Calculated properties

V7Al (space group No. 65) | PET-OMat-S (machine-learned potential) | cell volume (Z = 2) 218.6 Å³
MnPt3Ga2 (space group No. 164) | r2SCAN+rVV10 (remark: not the ground state) | conventional cell volume 88.80 Å³ | number of atoms in the cell 6